## rhombohedral Ba2BiTaO6
r²SCAN results
cell volume (hexagonal axes): 473.7 Å³
number of atoms in the cell: 30
volume per atom: 15.79 Å³

## CsRbH2I4 (I422)
WC results
unit cell volume: 630.0 Å³
number of atoms in the cell: 16

## TiTa3Fe8 (R3m)
r²SCAN results
unit-cell volume (hexagonal axes): 480.2 Å³
number of atoms in the cell: 36
volume per atom: 13.34 Å³

## NiGeWO6 (P2/c)
r²SCAN+U results
unit cell volume (Z = 8): 731.5 Å³

## Pd2AuIn (P4/mmm)
AM05 results
conventional cell volume: 65.12 Å³
number of formula units Z: 1

## NaAgF3 (P2_1/c)
r²SCAN results
unit-cell volume (20 atoms): 279.8 Å³

## Fe2PdS4 (Imma)
r²SCAN+rVV10 results
unit cell volume: 482.4 Å³
number of formula units Z: 4

## KScPb2O6 (Amm2)
PBEsol results
volume of the conventional unit cell: 306.5 Å³
number of atoms in the cell: 20
volume per atom: 15.33 Å³